Simulation summary

Within DFT-PBE, ordered Cd0.75Zn0.25Se0.5Te0.5 (P3m1, No. 156) is found to have a volume of the unit cell of 248.4 Å³ and a number of atoms in the cell of 8.
Within DFT-r2SCAN, AlNaOS (Pmc2_1, No. 26) is found to have a volume of the unit cell of 141.5 Å³ and a number of atoms in the cell of 8.
Within DFT-r2SCAN, Y8BSe4S3 (R-3m, No. 166) is found to have a volume of the unit cell (hexagonal axes) of 1079 Å³ and a number of atoms in the cell of 48.
YTl2InCl6 (R3) was studied in DFT-PBEsol, where its volume of the unit cell (hexagonal axes, Z = 3) equals 980.5 Å³.
CaAgSeCl (R-3m) was studied in SevenNet-0+D3(BJ) (machine-learned potential), where its volume of the unit cell (hexagonal axes, 24 atoms) equals 568.1 Å³.
Within DFT-r2SCAN, Nb2MoSi2 (P4/mbm, No. 127) is found to have a volume of the unit cell of 153.2 Å³ and a number of formula units Z of 2.
Within DFT-r2SCAN, ZnMgSc (P-62m, No. 189) is found to have a volume of the unit cell (Z = 3) of 177.6 Å³.
Within r2SCAN+U, PuNiCeO6 (P-31c, No. 163) is found to have a volume of the unit cell (18 atoms) of 240.1 Å³.
Sn2Ge7Si3 (P3m1, No. 156) was studied in GFN1-xTB (tight binding), where its volume of the unit cell equals 297.5 Å³, its number of formula units Z equals 1 and its volume per atom equals 24.79 Å³.
NbRu3O8 (C2/m) was studied in SevenNet-l3i5 (machine-learned potential), where its volume of the unit cell (24 atoms) equals 268.7 Å³ and its volume per atom equals 11.20 Å³.
Within r2SCAN+rVV10, CaFe2O4-type Ho2BaO4 is found to have a volume of the unit cell (28 atoms) of 424.2 Å³.
Within PET-MAD-S 1.6 (machine-learned potential), gamma-Nb4N3 (I4/mmm, No. 139) is found to have a volume of the unit cell of 167.4 Å³ and a number of atoms in the cell of 14.